DFT results

Crystal, Space group, Functional, Remark, Result
Tb4Na5Si4O16F, I-4, r²SCAN, signs depend on the cell's orientation, second-order non-linear optical coefficient d31 -0.14 pm/V; second-order non-linear optical coefficient d14 -0.01 pm/V
BiYSe3, R3m, r²SCAN, signs depend on the cell's orientation, second-order non-linear optical coefficient d22 89.3 pm/V; second-order non-linear optical coefficient d33 -85.6 pm/V; second-order non-linear optical coefficient d31 51.5 pm/V
Zn2TiON2, Cmc21, r²SCAN, signs depend on the cell's orientation, second-order non-linear optical coefficient d33 19.4 pm/V; second-order non-linear optical coefficient d31 -10.3 pm/V; second-order non-linear optical coefficient d32 -2.22 pm/V
VTl3O4, Imm2, r²SCAN, signs depend on the cell's orientation, second-order non-linear optical coefficient d32 4.55 pm/V; second-order non-linear optical coefficient d31 -2.53 pm/V; second-order non-linear optical coefficient d33 1.04 pm/V